Computed values

Calculations on GeIrO4 (space group Cmmm) with DFT-r2SCAN yield a unit cell volume of 121.1 Å³, a number of formula units Z of 2 and a volume per atom of 10.09 Å³. Calculations on Hg$_3$Ga$_2$S$_6$ (space group P2$_1$) with DFT-r2SCAN yield a unit cell volume (Z = 2) of 530.0 Å³. Calculations on LiTaPtZn (space group F-43m) with DFT-PBEsol yield a unit cell volume of 227.8 Å³, a number of formula units Z of 4 and a volume per atom of 14.24 Å³. Calculations on V3Fe (space group Pm-3n) with DFT-HSE06 yield a unit cell volume (8 atoms) of 96.13 Å³.